Calculated properties

Crystal	Symmetry	Theory	Remark	Result
monoclinic MoVNb2	No. 5	PET-OMAD-S (machine-learned potential)	-	ω_max(Γ) of the simulation cell 245.3 cm^-1; ΔE_mix vs. Immm V3Mo and Immm Nb3Mo 29.08 meV atom⁻¹
Cs2NaLiTeSe	I212121	BEEF-vdW	doubtful: the result may have an error that comes from the set-up or the analysis	ω_max(Γ) of the simulation cell 390.4 cm^-1
monoclinic HgCu2SiSTe3	No. 8	r2SCAN meta-GGA	-	ω_max(Γ) of the simulation cell 447.9 cm^-1
HfTiRh2As2	P-4m2	optB86b-vdW	-	ω_max(Γ) of the simulation cell 266.2 cm^-1
tetragonal BiLuO4	No. 88	DFT (PBEsol)	-	ω_max(Γ) of the simulation cell 619.0 cm^-1
cubic Al8As7N	No. 216	DFT (PBEsol)	-	ω_max(Γ) of the simulation cell 431.0 cm^-1; ΔE_mix vs. F-43m AlAs and F-43m AlN 145.2 meV atom⁻¹
monoclinic Mg2Sb3As	No. 5	HSE06 hybrid DFT	-	ω_max(Γ) of the simulation cell 266.7 cm^-1; ΔE_mix vs. I4122 MgAs2 and I4122 MgSb2 6.537 meV atom⁻¹
orthorhombic Zn2Mg2S3Se	No. 35	DFT (PBEsol)	-	ω_max(Γ) of the simulation cell 344.8 cm^-1